First-principles data

r2SCAN+U predicts that Na4NpO5 (I4/m) has an elastic shear modulus of 40 GPa and a Young's modulus of elasticity of 96 GPa.
r²SCAN predicts that LaNb3O9 (C2) has an electron density-of-states effective mass of 1.7 m₀, a conduction band effective density of states N$_c$ at 300 K of 5.4e+19 per cm³, a spacing of the two lowest CBs of 0.07 eV, a hole mass of 2.6 m₀, a density of states effective mass of holes of 6.8 m₀ and a valence-band effective DOS at 300 K of 4.5e+20 per cm³.
GGA-PBEsol gives Cd$_5$S$_4$Se (100) (I$\bar{4}$, no. 82) (t$_{film}$ = 13.9 Å) a calculated smallest direct gap of 0.909 eV.
r²SCAN predicts that Cu$_6$GeMoS$_8$ (F$\bar{4}$3m, no. 216) has a formation energy relative to the convex hull of 47 meV atom⁻¹, an E$_{coh}$ of 3.98 eV per atom and a theoretical density of 4.62 g cm⁻³.
r²SCAN gives NbW6Mo5 (Immm) a formation energy of 0.0 eV per atom.
OFR2 gives CaLa$_2$CoNi (Pm, no. 6) a cell volume per atom of 25 Å³ per atom.
r²SCAN gives TiRu3B2 (P-62m) a theoretical density of 9.13 g cm⁻³, an energy above the lowest-energy combination of other phases of 84 meV atom⁻¹, an E$_{coh}$ of 6.47 eV per atom and a density of states at the Fermi level of 0.59 per eV per atom.
r²SCAN predicts that KRhSe$_2$ (11$\bar{2}$0) (P$\bar{3}$m1, no. 164) (t$_{film}$ = 9.6 Å) has a surface electron affinity χ of 3.4 eV.
PBE0 predicts that a pair made of a fluorine dopant on an oxygen site and a fluorine dopant on an oxygen site (F$_\text{O}$–F$_\text{O}$) in θ-Al$_2$O$_3$ has a binding energy ((F$_\text{O}$–F$_\text{O}$)$^{2+}$ from F$_\text{O}^{1+}$ + F$_\text{O}^{1+}$, positive = bound) of -0.39 eV, a binding energy ((F$_\text{O}$–F$_\text{O}$)$^{0}$ from F$_\text{O}^{1-}$ + F$_\text{O}^{1+}$, positive = bound) of 1.18 eV, a binding energy ((F$_\text{O}$–F$_\text{O}$)$^{1-}$ from F$_\text{O}^{1-}$ + F$_\text{O}^{0}$, positive = bound) of 1.35 eV and a binding energy ((F$_\text{O}$–F$_\text{O}$)$^{2-}$ from F$_\text{O}^{1-}$ + F$_\text{O}^{1-}$, positive = bound) of 0.72 eV.
LDA predicts that a 2D sheet of CdMn$_2$Br$_6$ has a valence band maximum below the vacuum level of 6.5 eV.
r²SCAN gives PdGaSn (110) (F$\bar{4}$3m, no. 216) a work function of 4.6 eV.
HSE06 with spin–orbit coupling predicts that hole transport in Ag$_2$MgGeTe$_4$ (I$\bar{4}$2m, no. 121) has a maximum PF/τ at 300 K with a Seebeck coefficient of at least 100 μV/K in magnitude of 4.9 ×10¹⁰ W/(m K² s) and a maximum PF/τ at 600 K with a Seebeck coefficient of at least 100 μV/K in magnitude of 18 ×10¹⁰ W/(m K² s).
r2SCAN+U predicts that Fe$_4$OF$_7$ (Cmc2$_1$, no. 36) has an electric field gradient (EFG) V$_{zz}$ at oxygen nuclei of -3.81 ×10²¹ V/m², a η$_Q$(O) of 0.46, a magnitude of the O quadrupole coupling constant of 2.36 MHz and a highest ν$_{NQR}$(O) of 0.680 MHz.
r²SCAN predicts that Ca$_2$Pd$_3$ZnGa$_4$ (P$\bar{4}$m2, no. 115) has an optical dielectric constant (real part, 633 nm) of -15 and a dielectric loss factor ε″ at 633 nm wavelength of 9.2.
MS0 gives Ta2Mo5 (R-3m) a formation energy of -0.1 eV per atom.
r²SCAN gives TiMnPt$_2$ (213) (I4/mmm, no. 139) a work function of 4.3 eV.
GGA-PBEsol predicts that KLaSSe (R3m, no. 160) has a cell parameter a of 4.311 Å, a unit-cell edge length c of 22.16 Å, a theoretical density of 4.037 g cm⁻³ and a mean nearest-neighbor separation of 3.007 Å.
r²SCAN gives ZrV$_2$O$_7$ (R$\bar{3}$, no. 148) an ion-clamped dielectric constant (r²SCAN) of 3.57.
HSE06, with r2SCAN's spin-orbit correction predicts that HgZn$_3$Se$_4$ (I$\bar{4}$2m, no. 121) (light: lamp, lifetime: 1, gap: HSE06, bands: semilocal) has a calculated energy gap of the cell's light-absorbing material of 1.56 eV.
HSE06 gives Li$_3$Cu$_4$CrO$_8$ (C2/m, no. 12) a calculated band gap of 0.0 eV.
r2SCAN+SOC gives Ca$_2$ScPd$_3$ (101) (P4/mmm, no. 123) (t$_{film}$ = 9.6 Å) a work function of 3.3 eV.
r²SCAN gives Li$_3$Rh$_2$PuS$_6$ (C2/m, no. 12) an effective electron mass at 14° to the [101] direction of 0.92 m₀, a m$_e$* along b of 2.1 m₀ and an effective electron mass at 17° to the [10$\bar{1}$] direction of 2.4 m₀.
r²SCAN predicts that MgNiRhSn (F$\bar{4}$3m, no. 216) has a Sn 5p PDOS per atom integrated over occupied states of 3.2 and a band center ε_5p − E$_F$ of occupied Sn states of -4.15 eV.
r²SCAN gives Ti5Ge3 (P63/mcm) (at 300 K) (remark: metallic, and in good metals electrons carry most of the heat; the lattice part leaves out scattering by electrons, so may be too high) an electronic thermal conductivity κ$_e$ at 300 K estimated using the Wiedemann-Franz law of 13 W m-1 K-1, a κ$_L$ of 15 W m-1 K-1, a κ$_{lat}$ without phonon-isotope scattering of 17 W m-1 K-1, a lattice thermal conductivity at a grain size of 100 nm of 9.2 W m-1 K-1, a phonon thermal diffusivity of 6.3 mm²/s, a C$_V$ per unit volume of 2.35 MJ/(m³ K) and a heat-capacity-weighted anharmonic linewidth (% of frequency) of 0.31.